tetragonal La2NPRu in P4/nmm was studied in r²SCAN, where its unit cell volume (10 atoms) equals 199.2 Å³.
monoclinic GeNa2NiO4 in Pc was studied in PBE+U, where its unit cell volume (Z = 2) equals 221.3 Å³.